Simulation summary

formula; space group; theory; result
orthorhombic Ag2Au2TeSe; Amm2; GGA-PBE; "conventional cell volume 315.1 Å³; number of atoms in the cell 12; volume per atom 26.26 Å³"
monoclinic HfCl2I2; P2/c; HSE06+D3; cell volume (10 atoms) 368.6 Å³
monoclinic ZnSi4P4Br2; Pm; r²SCAN+rVV10; conventional cell volume (11 atoms) 237.9 Å³
rhombohedral NaPt4S8; R-3m; r²SCAN+rVV10; "conventional cell volume (hexagonal axes) 837.7 Å³; number of formula units Z 3"